Simulation summary

At the r2SCAN+rVV10 level, monoclinic tungsten trioxide-structured WO₃(1̄01) with an Ag(001) overlayer (remark: this method failed a lab check: a work of adhesion's change between two substrates) shows a work of separation of 0.720 J/m², a work of adhesion (at most twice the metal's surface energy) of 0.718 J/m² and a contact angle of 116 degrees.